Q: What does r2SCAN meta-GGA give for BaCa2RuO5 [Immm, #71]?
A: The cell volume is 250.0 Å³ and the number of formula units Z is 2.

Task: estimate the DFT (PBEsol) result for In2GaP3 [P3m1, #156].
Answer: cell volume V 141.7 Å³, number of atoms in the cell 6 and volume per atom 23.62 Å³

Task: estimate the PET-OMAD-S+D3(BJ) (machine-learned potential) result for Mg3Nb2O8 [R-3m, #166].
Answer: unit-cell volume (hexagonal axes) 454.5 Å³ and number of formula units Z 3

Task: estimate the HSE06+D3 result for OF2 [I4_1/amd, #141] (remark: doubtful: two programs disagree under rVV10).
Answer: cell volume V 414.6 Å³, number of formula units Z 8 and volume per atom 17.27 Å³

Task: estimate the PET-OMat-S (machine-learned potential) result for CoNiAl2 [P4/mmm, #123].
Answer: unit cell volume 47.38 Å³ and number of atoms in the cell 4

Task: estimate the DFT (PBEsol) result for chalcopyrite CuGaTe2 [I-42d].
Answer: unit cell volume 428.1 Å³ and number of formula units Z 4

Q: What does r2SCAN meta-GGA give for AgCrTe2 [R-3m]?
A: The cell volume (hexagonal axes) is 346.0 Å³ and the number of formula units Z is 3.

Q: What does PET-OMat-S (machine-learned potential) give for Ti2TaVN2 [P4mm, #99]?
A: The unit-cell volume (Z = 1) is 72.59 Å³.

Q: What does r2SCAN+SOC give for Y3N [R-3c, #167]?
A: The unit cell volume (hexagonal axes, Z = 6) is 569.2 Å³ and the volume per atom is 23.72 Å³.

Task: estimate the optB88-vdW result for antiperovskite Lu3InN [Pm-3m].
Answer: unit-cell volume (5 atoms) 101.4 Å³ and volume per atom 20.29 Å³

Q: What does HSE06 hybrid DFT give for La2TaSbO8 [P2]?
A: The unit cell volume (Z = 1) is 166.6 Å³.

Task: estimate the optB86b-vdW result for GeTe [Imm2, #44].
Answer: cell volume 108.8 Å³, number of atoms in the cell 4 and volume per atom 27.19 Å³